Calculated properties

compound, space group, method, result
Sr3CuGa3, C2/m, r2SCAN, mean Bader basin volume V_Bader of Sr 22.1 Å3; mean Bader basin volume V_Bader of Cu 22.6 Å3; mean Bader basin volume V_Bader of Ga 33.8 Å3
C18H14N4, P-1, r2SCAN+rVV10 shifted to the HSE06 gap, n(0) 1.88; ε_inf 3.55; n(589 nm) 1.97; zero-frequency electronic birefringence Δn(0) 0.726; Δn(589 nm) 0.872; Abbe number Vd 13